Within the RPA on the volume (on r²SCAN's orbitals), tetragonal ThB2C2 (P4/mbm, no. 127) is found to have a V_RPA of 11.02 Å^3/atom.